Task: estimate the r²SCAN+D3(BJ) result for CuK3O2 [Ibam, orthorhombic].
Answer: conventional cell volume (Z = 4) 460.4 Å³

Task: estimate the PW91 result for D03 GaFe3 [Fm-3m, cubic].
Answer: cell volume 189.8 Å³ and number of atoms in the cell 16

Q: What does PET-OMAD-S (machine-learned potential) give for GaAlScN3 [P3m1, trigonal]?
A: The unit-cell volume (Z = 1) is 57.79 Å³.

Q: What does r²SCAN+rVV10 give for Sc15CuGe8Se32 [C2/m, monoclinic]?
A: The unit cell volume is 2801 Å³ and the number of formula units Z is 2.

Task: estimate the PET-MAD-S 1.6 (machine-learned potential) result for Sc3As2Te [P-3m1, trigonal].
Answer: cell volume V (6 atoms) 132.9 Å³

Task: estimate the DFT-r2SCAN result for spinel Co2NiS4.
Answer: volume of the unit cell 803.2 Å³ and number of atoms in the cell 56

Task: estimate the DFT-r2SCAN result for Tc2WP12 [C2/c, monoclinic].
Answer: cell volume V 926.4 Å³ and number of formula units Z 4

Q: What does MACE-MPA-0 (machine-learned potential) give for K6Hg3O [C2/m]?
A: The cell volume is 807.2 Å³ and the number of atoms in the cell is 20.